Calculated properties

[r2SCAN with spin-orbit coupling, by independent particles and with the shift to HSE06's gap, at long wavelengths] Hg6(PF6)Te4F3 (space group R3), gap: HSE06, wavelength: 589, thickness: 500: n(0) (IPA, with SOC) = 2.00, Δn(ω→0) (IPA+SOC) = 0.011